Computed values

CuPtS$_2$ (#115) by PET-MAD, harmonic, on a structure that the potential relaxed and DFT didn't → ratio of the lowest phonon gap's upper edge to its lower (1 if there is no gap) by a learned potential 1.4, zero-point energy by a learned potential 42.1 meV per atom, vibrational entropy at 298 K by a learned potential 116.0 J/(mol K)
FePd$_{14}$Zn (#38) by r2SCAN meta-GGA → energy above hull 42 meV/atom, cohesive energy 4.08 eV/atom, states at Fermi level 0.96 per eV per atom, unenhanced Sommerfeld coefficient 36.2 mJ/(mol K²), density 11.35 g/cm³
Co$_2$Ir$_3$W (#12), (110) surface, 5.1 Å thick film by PBEsol+DMFT → electronic heat capacity coefficient γ 59.562 mJ/(mol K²)
Al$_4$InLa$_2$Pd$_3$ (#115) by r2SCAN meta-GGA → energy above hull 63 meV/atom, cohesive energy 4.49 eV/atom, states at Fermi level 0.59 per eV per atom, unenhanced Sommerfeld coefficient 13.9 mJ/(mol K²), density 6.60 g/cm³